At the DFT (r2SCAN) level, Mg3InN3 [P41] shows a cell volume V (28 atoms) of 362.9 Å³ and a volume per atom of 12.96 Å³.

At the DFT (PBEsol) level, YbGa [#221] shows a conventional cell volume of 43.50 Å³ and a number of formula units Z of 1.

At the hybrid DFT (HSE06) level, TaFe2In [#225] shows a unit cell volume of 222.8 Å³, a number of atoms in the cell of 16 and a volume per atom of 13.92 Å³.

At the DFT (r2SCAN) level, Ti2AlSb3 [#115] shows a unit-cell volume of 122.2 Å³ and a number of formula units Z of 1.

At the DFT (LDA) level, SnSe2 [P42/mnm] shows a cell volume (Z = 2) of 161.4 Å³ and a volume per atom of 26.90 Å³.

According to optB86b-vdW, Hf5Zn [#189] has a unit cell volume of 123.7 Å³ and a number of atoms in the cell of 6.

According to DFT (PBE), Sn2Ge3Pb3 [P3m1] has a cell volume (8 atoms) of 271.7 Å³.

According to DFT (PBEsol), MoNbS4 [#65] has a volume of the conventional unit cell (12 atoms) of 225.7 Å³.

At the HSE12s+SOC level, GaGeSb [#164] shows a conventional cell volume (Z = 2) of 162.3 Å³.

According to DFT (PBE), ordered PbS0.5Se0.5 [#47] has a unit-cell volume of 456.6 Å³ and a number of atoms in the cell of 16.

According to DFT (PBE), MnP-type PtGe has a cell volume (8 atoms) of 134.7 Å³.

At the DFT (r2SCAN) level, SrNi3O6 [#10] shows a unit cell volume (Z = 2) of 247.0 Å³.

At the DFT (r2SCAN) level, Cu2InAlSe2S2 [#1] shows a unit-cell volume of 170.6 Å³ and a number of atoms in the cell of 8.

At the DFT (PBEsol) level, UPtPb [#189] shows a volume of the conventional unit cell of 200.6 Å³, a number of formula units Z of 3 and a volume per atom of 22.29 Å³.

According to r²SCAN+U+rVV10, MnNBr3 [C2/m] has a cell volume V (Z = 4) of 639.6 Å³.

At the DFT (r2SCAN) level, MgAl2O4 spinel shows a unit cell volume (Z = 8) of 528.6 Å³.

According to r²SCAN+rVV10, Rb2PuI2Cl4 [#12] has a unit cell volume (Z = 2) of 636.5 Å³.

According to DFT (r2SCAN), LiMgTa2N4 [I-4m2] has a unit-cell volume (Z = 2) of 159.7 Å³.

At the PBE+D3(BJ) level, 3R-TaS2 [R3m] shows a conventional cell volume (hexagonal axes, Z = 3) of 168.3 Å³.

At the DFT (PBEsol) level, Ta2Si [#140] shows a cell volume of 189.8 Å³ and a number of formula units Z of 4.

According to DFT (r2SCAN), trirutile-type MgBi2O6 has a unit cell volume (18 atoms) of 228.9 Å³.

According to DFT (PBEsol), TiVCrMn [#216] has a unit-cell volume of 196.5 Å³ and a number of atoms in the cell of 16.

At the DFT (r2SCAN) level, Cd2Zn [#225] shows a unit cell volume (12 atoms) of 256.9 Å³.

At the SevenNet-0 (machine-learned potential) level, Mg2TiSiO6 [#146] shows a volume of the conventional unit cell (hexagonal axes, Z = 3) of 293.4 Å³.

At the DFT (r2SCAN) level, ZrCu2P2 [#63] shows a unit cell volume (Z = 4) of 285.4 Å³.

At the DFT (LDA) level, SnZrI4Cl2 [#2] shows a unit-cell volume of 256.7 Å³ and a number of formula units Z of 1.

At the DFT (PBEsol) level, Nd2CuS4 [#139] shows a cell volume (Z = 2) of 281.6 Å³ and a volume per atom of 20.12 Å³.

At the r²SCAN+rVV10 level, Hg2OBr [#15] shows a cell volume (Z = 8) of 681.3 Å³ and a volume per atom of 21.29 Å³.

At the DFT (PBEsol) level, RhCu5 [#123] shows a volume of the conventional unit cell of 70.63 Å³, a number of atoms in the cell of 6 and a volume per atom of 11.77 Å³.

According to rVV10, BiN2F5 [#71] has a volume of the conventional unit cell (16 atoms) of 282.6 Å³ and a volume per atom of 17.66 Å³.

According to r²SCAN+U, SrCuMn2O5 [#13] has a cell volume V of 833.8 Å³, a number of atoms in the cell of 72 and a volume per atom of 11.58 Å³.

According to r²SCAN+D4, klockmannite CuSe [#194] has a unit cell volume (12 atoms) of 235.2 Å³.